Computed values

| Compound | Symmetry | System | Functional | Remark | Result | experiment |
|---|---|---|---|---|---|---|
| orthorhombic CeTe3TlZn | Cmcm, #63 | - | r2SCAN+rVV10 | - | formation energy from the elements -0.98 eV per atom | - |
| triclinic C11H12CuMoN2O9P2 | P-1, #2 | - | r2SCAN+rVV10 | - | copper electric field gradient (Vzz) -10.1 ×10²¹ V/m²; (Vxx − Vyy)/Vzz at the Cu site 0.06; Cu quadrupolar coupling constant CQ (absolute value) 53.8 MHz; highest zero-field quadrupole resonance frequency of the Cu nuclei 26.9 MHz; molybdenum electric field gradient (Vzz) -7.59 ×10²¹ V/m²; (Vxx − Vyy)/Vzz at the Mo site 0.48 | - |
| Ba3Y2WO9 | P-3m1 | - | r²SCAN | - | formation energy from the elements -3.27 eV per atom | - |
| rhombohedral As2K6Pd | R-3m, #166 | - | r2SCAN+rVV10 shifted to the HSE06 gap | - | calculated excess of the optical onset over the energy gap 0.47 eV; direct optical absorption onset E_onset at 10 μm⁻¹ 1.62 eV; ideal PCE at 0.5 μm absorber thickness (direct transitions only) 9.5 % | - |
| tetragonal MoSiZr | I4/mmm, #139 | - | r²SCAN | - | electronic density of states at the Fermi level N(EF) 0.47 per eV per atom | - |
| rhombohedral CPb5Si8 | R3m, #160 | on the lattice of Sn5Si8C | r²SCAN | - | calculated electronic band gap 0.00 eV | - |
| Cu2SnSSe2 | Cmc21 | - | LDA | doubtful: it includes the strain energy of another functional's geometry | formation energy from the elements -0.23 eV per atom | - |
| tetragonal CdCl6GeMn | P42nm, #102 | - | r2SCAN+U+rVV10 | - | Cd 4d orbital occupancy per atom 10; barycentre of the filled part of the Cd 4d band referenced to the valence band edge Ev -7.63 eV; Mn 3d orbital occupancy per atom 5.2; barycentre of the filled part of the Mn 3d band referenced to the valence band edge Ev -3.13 eV; Ge 4s orbital occupancy per atom 2.0; barycentre of the filled part of the Ge 4s band referenced to the valence band edge Ev -5.62 eV | - |
| orthorhombic Ca2LaN4V | Pmn21, #31 | - | r²SCAN | - | αe 1.86; electron-polaron binding energy Eb 120 meV; electron polaron effective mass 1.9 mₑ; hole Fröhlich parameter αh 2.29; hole-polaron binding energy Eb 146 meV; hole polaron effective mass 2.9 mₑ | - |
| monoclinic lanthanum orthovanadate | P21/c, #14 | - | r2SCAN0 | - | formation energy from the elements -3.34 eV per atom | - |
| rock-salt barium monoselenide | Fm-3m, #225 | - | r2SCAN+rVV10 | - | εs 11.8 | static permittivity 10.7 |
| LaRh2Ga | Pmmn | - | r²SCAN | - | Drude plasma frequency 3.97 eV; square root of the mean-square Fermi velocity 5.73 ×10⁵ m/s; electrical resistivity times electron MFP 18.7 ×10⁻¹⁶ Ω m²; min. plasma freq. 2.75 eV; maximum plasma frequency 4.54 eV; ρ × λ (best axis) 14.5 ×10⁻¹⁶ Ω m² | - |